HSE06 gives Cl₈In₂KTa (P-1) a computed bandgap energy of 1.39 eV.
G0W0 with spin-orbit coupling predicts that AgAlCd₂S₂Se₂ (Cm) has a computed bandgap energy of 1.84 eV.
MS1 predicts that the (1 1 0) facet of InNbTi₂ (P4/mmm) (film 7.1 angstroms in thickness) has a computed bandgap energy of 0.00 eV.
r²SCAN's gap plus its shift to 300 K, by r²SCAN's harmonic phonons, and in part a learned potential's expansion of a structure that it relaxed and DFT didn't predicts that cristobalite-like boron phosphate (with r2SCAN cell and atomic positions) has a computed bandgap energy of 7.08 eV.
HSE06 gives Co₅PtTiW (Pmm2) a computed bandgap energy of 0.00 eV.
r2SCAN predicts that MoMnAs (P4/nmm) (-1.5% uniaxial strain along [100]) has a computed bandgap energy of 0.00 eV.
M06-2X predicts that InBP2 (Pmc21) has a computed bandgap energy of 3.00 eV.
HSE06 predicts that CoC₈O₄F₄·4H₂O (P-1) has a computed bandgap energy of 4.03 eV.
HSE06 predicts that O₁₄Ru₃Sr₆ (P3) has a computed bandgap energy of 1.14 eV.
HSE06+D3(BJ) gives NbSn2SSe5 (P3m1) (at 1.5 GPa) a computed bandgap energy of 0.00 eV.
DD-RSH-CAM predicts that CuRbSe (I4/mmm) has a computed bandgap energy of 3.57 eV.
r2SCAN gives Dy5Si3C (P63/mcm) (remark: 4f levels left out) a computed bandgap energy of 0.00 eV.
r2SCAN gives Ga₃Ge₂La₃Ni (P-62m) a computed bandgap energy of 0.00 eV.
HSE06 gives PdSe₆Ti₃ (R-3) a computed bandgap energy of 0.00 eV.
M05 gives K3HCl2 (P-3m1) (+0.75% uniaxial strain along [11-20]) a computed bandgap energy of 5.58 eV.
r2SCAN gives Rh₅TiZn₂ (I4/mmm) a computed bandgap energy of 0.00 eV.
r²SCANh predicts that Ba₆O₈Zr (Fm-3m) has a computed bandgap energy of 3.74 eV.
r2SCAN gives AlIr₂Mg₄Si (P-6m2) a computed bandgap energy of 0.00 eV.
HSE06 predicts that BiCaHNa₂ (P4/mmm) has a computed bandgap energy of 0.88 eV.
HSE06 predicts that Cs₁₆O₂₉W₇ (P1) has a computed bandgap energy of 3.46 eV.
r²SCAN+U+rVV10 predicts that Hg2NiF8 (C2/m) has a computed bandgap energy of 1.24 eV.
HSE06 predicts that LaMo2SbO9 (C2/c) has a computed bandgap energy of 4.32 eV.
HSE06 predicts that Sc2InAl2N5 (P-1) (on the lattice of Sc2InGa2N5) has a computed bandgap energy of 3.00 eV.
r²SCAN+rVV10 gives SnPo (R3m) a computed bandgap energy of 0.13 eV.
PBEsol predicts that HfPo (Fm-3m) has a computed bandgap energy of 0.00 eV.
M06 predicts that 2H-silicon carbide has a computed bandgap energy of 4.14 eV. In the lab, SiC (P63mc) shows a band gap of 3.2 eV (2H).
mBEEF predicts that CrIr3 (Pm-3m) has a computed bandgap energy of 0.00 eV.
HSE06 gives silicon monotelluride (R3m) a computed bandgap energy of 0.17 eV. As measured, SiTe (amorphous) has an optical gap of 1.24 eV (mobility edge to mobility edge transition, pump-probe reflectivity).
HSE06+D3 predicts that BiSbSeS2 (Pnma) has a computed bandgap energy of 1.45 eV.
r²SCAN+rVV10 predicts that CaSiTeO6 (P312) has a computed bandgap energy of 4.30 eV.
HSE06 gives Be5Zr (P6/mmm) a computed bandgap energy of 0.00 eV.
r2SCAN predicts that Au₃LiY₄ (P4/mmm) ((001) in-plane biaxial strain of +2.4%) has a computed bandgap energy of 0.00 eV.